DFT results

Calculations on CrB4 (Pnnm) with DFT-r2SCAN yield a conventional cell volume (10 atoms) of 72.90 Å³ and a volume per atom of 7.290 Å³.

Calculations on AuCu5 (P-62m) with DFT-PBEsol yield a unit-cell volume (Z = 1) of 74.22 Å³.

With RPBE, we obtain for Zn4Li4AsP3 (No. 215) a unit cell volume (12 atoms) of 203.0 Å³ and a volume per atom of 16.92 Å³.

Calculations on MoRuNiAl (F-43m) with PET-OMat-S (machine-learned potential) yield a cell volume of 219.3 Å³ and a number of formula units Z of 4.

Calculations on magnesium indium telluride (No. 121) with rev-vdW-DF2 yield a unit cell volume of 495.5 Å³ and a number of atoms in the cell of 14.

Calculations on TiNiAl5 (P4/mmm) with DFT-PBEsol yield a unit cell volume of 105.9 Å³ and a number of formula units Z of 1.

With PET-OMat-S+D3(BJ) (machine-learned potential), we obtain for ordered Sc0.75Al0.25N (No. 11) a volume of the unit cell (16 atoms) of 168.1 Å³.

Calculations on K2TaRuO6 (Fm-3m) with r2SCAN-L (remark: not the ground state) yield a unit cell volume (40 atoms) of 494.1 Å³.

Calculations on Bi2Sr2O3S2 (No. 5) with DFT-r2SCAN yield a volume of the unit cell (18 atoms) of 380.3 Å³.

Calculations on NiTb2As2 (No. 194) with DFT-r2SCAN yield a volume of the conventional unit cell (10 atoms) of 207.1 Å³ and a volume per atom of 20.71 Å³.

With AM05, we obtain for nickelphosphide (trinickel phosphide) a conventional cell volume of 336.3 Å³, a number of atoms in the cell of 32 and a volume per atom of 10.51 Å³.

With DFT-HSE06, we obtain for Ga5InRb4 (No. 44) a volume of the unit cell of 629.9 Å³ and a number of formula units Z of 2.

With DFT-r2SCAN, we obtain for Zn6ZrLu (No. 187) a conventional cell volume of 132.4 Å³ and a number of atoms in the cell of 8.

Calculations on Ge3Te4 (R-3m) with DFT-r2SCAN yield a unit cell volume (hexagonal axes) of 589.3 Å³ and a number of atoms in the cell of 21.

With DFT-PBE, we obtain for Gd2NaO2F3 (No. 160) a volume of the unit cell (hexagonal axes) of 349.9 Å³, a number of atoms in the cell of 24 and a volume per atom of 14.58 Å³.

With r2SCAN+rVV10, we obtain for BeHfB (No. 194) a unit cell volume (6 atoms) of 67.02 Å³.

With PET-OMAD-S (machine-learned potential), we obtain for B1 lead monotelluride a cell volume (Z = 4) of 267.1 Å³.

Calculations on Zr15Hf5GaZn18N40 (No. 1) with DFT-r2SCAN yield a conventional cell volume of 977.2 Å³, a number of formula units Z of 1 and a volume per atom of 12.37 Å³.

Calculations on RuMo (No. 123) with DFT-PBEsol yield a unit cell volume of 28.69 Å³ and a number of formula units Z of 1.

With vdW-DF-C09, we obtain for CoMnBaAs2 (No. 119) (remark: doubtful) a cell volume V of 196.5 Å³ and a number of formula units Z of 2.

With DFT-HSE06, we obtain for TiCdAg2S2Se2 (No. 42) a volume of the unit cell of 805.0 Å³ and a number of formula units Z of 4.

With AM05, we obtain for NiRuCa2Ge2 (No. 115) a unit cell volume (Z = 1) of 115.6 Å³.

Calculations on KCuS (Pnma) with DFT-PBE yield a unit cell volume (12 atoms) of 381.5 Å³.

With DFT-PBE, we obtain for Cr2MnO6 (No. 136) a cell volume V (18 atoms) of 171.0 Å³.